First-principles data

When monoclinic NiZnP₄O₁₂ (C2/c, monoclinic) (at 300 K) is calculated with r2SCAN+U, the constant-volume volumetric heat capacity ρc_v is 2.26 MJ/(m³ K).